Calculated properties

- MgHgZn2Te4 (space group P3m1), -3% (0001) biaxial strain: PBE0 lowest optical phonon at the zone centre (negative if imaginary) 25.24 cm⁻¹
- TiNbIn2 (space group P4/mmm): DFT (PBEsol) lowest optical phonon at the zone centre (negative if imaginary) 134.2 cm⁻¹, resistivity from phonons at 300 K (in the basal plane) 17.36 μΩ cm, resistivity from phonons at 300 K (along c) 18.23 μΩ cm, electron-phonon coupling constant λ 0.287, electrons' mean free path at 300 K 8.913 nm
- CsZn2BO3Cl2 (space group R32), -0.5% biaxial strain in the (0001) plane: SevenNet-0 (machine-learned potential) lowest optical phonon at the zone centre (negative if imaginary) 31.73 cm⁻¹
- Ta4VCo5 (space group P4/mmm): MACE-MPA-0 (machine-learned potential) lowest optical phonon at the zone centre (negative if imaginary) 40.13 cm⁻¹
- Zr2CoPtCu2Al2 (space group P-4m2): MACE-MPA-0 (machine-learned potential) lowest optical phonon at the zone centre (negative if imaginary) 42.31 cm⁻¹
- CaInAlTe4 (space group P4/nbm): r2SCAN meta-GGA lowest optical phonon at the zone centre (negative if imaginary) 45.92 cm⁻¹, mean lattice thermal conductivity at 300 K 1.267 W/(m K), lattice thermal conductivity across the c axis at 300 K 0.861 W/(m K), lattice thermal conductivity along the c axis at 300 K 2.079 W/(m K), mean lattice thermal conductivity at 300 K with a single isotope of each element 1.278 W/(m K)
- SrMg2AsBi (space group P3m1): r2SCAN meta-GGA lowest optical phonon at the zone centre (negative if imaginary) 78.45 cm⁻¹, mean lattice thermal conductivity at 300 K 3.789 W/(m K), lattice thermal conductivity across the c axis at 300 K 4.037 W/(m K), lattice thermal conductivity along the c axis at 300 K 3.294 W/(m K), mean lattice thermal conductivity at 300 K with a single isotope of each element 3.814 W/(m K)
- strontium hexafluorogermanate (SrGeF6) (space group R-3m): HSE06 hybrid DFT lowest optical phonon at the zone centre (negative if imaginary) 17.10 cm⁻¹
- V5S4 (space group I4/m): r2SCAN meta-GGA lowest optical phonon at the zone centre (negative if imaginary) 192.1 cm⁻¹
- Nb5Cu (space group P4/mmm): HSE06 hybrid DFT lowest optical phonon at the zone centre (negative if imaginary) 75.41 cm⁻¹
- Mo2ZrCN2 (space group P3m1): r2SCAN meta-GGA lowest optical phonon at the zone centre (negative if imaginary) 93.31 cm⁻¹
- NiAs-type IrSn, +1% (11-20) biaxial strain: optB88-vdW lowest optical phonon at the zone centre (negative if imaginary) 91.31 cm⁻¹
- Ru3Zn (space group P-6m2), -1% (10-10) biaxial strain: DFT (PBEsol) lowest optical phonon at the zone centre (negative if imaginary) 103.9 cm⁻¹
- BaSr3Pd (space group Pm-3m): DFT-LDA lowest optical phonon at the zone centre (negative if imaginary) 40.46 cm⁻¹
- Ag3VTe4 (space group P-43m): r2SCAN meta-GGA lowest optical phonon at the zone centre (negative if imaginary) 33.95 cm⁻¹
- MgYSn2 (space group P4/mmm), [001], [110] shear strain component = +2.25%: HSE06 hybrid DFT lowest optical phonon at the zone centre (negative if imaginary) 84.72 cm⁻¹